sulvanite copper niobium sulfide (P-43m)
functional: PBEsol
mean width of the phonons, as a share of their frequency, at 300 K by the Boltzmann equation in PBEsol: 2.1 %
lattice thermal conductivity in its worst direction at 300 K by the Boltzmann equation in PBEsol: 5.33 W/(m K)
ratio of the best direction's lattice thermal conductivity to the worst's at 300 K by the Boltzmann equation in PBEsol: 1.00
lattice thermal conductivity in its best direction at 300 K by the Boltzmann equation in PBEsol: 5.33 W/(m K)
free path beyond which half of the heat is carried at 300 K by the Boltzmann equation in PBEsol: 54.5 nm
mean lattice thermal conductivity with one isotope of each element at 300 K by the Boltzmann equation in PBEsol: 5.38 W/(m K)